Computed values

Crystal & Symmetry & Theory & Result \\
\hline
MoAu5 & C2/m & PET-OMat-S (machine-learned potential) & cell volume 210.6 Å³; number of atoms in the cell 12 \\
CuO$_{5}$Sb$_{2}$Sr & P$\bar{1}$ & r²SCAN & unit cell volume (Z = 4) 569.2 Å³; volume per atom 15.81 Å³ \\
GeInKTe$_{4}$ & I$\bar{4}$ & r2SCAN+rVV10 & conventional cell volume (14 atoms) 515.8 Å³ \\
Ti$_{3}$W$_{5}$ & Im$\bar{3}$m & GGA-PBEsol & unit cell volume (16 atoms) 247.9 Å³ \\